Calculated properties

clathrate-I Ge, substitutional phosphorus atom by a hydrogen-like model (on r2SCAN's band mass) (remark: a hydrogen-like estimate) -> phosphorus donor binding energy below the conduction band edge with the HSE06 hybrid functional 0.07 eV, HSE06 depth of the defect's deepest level from the nearer band edge 0.07 eV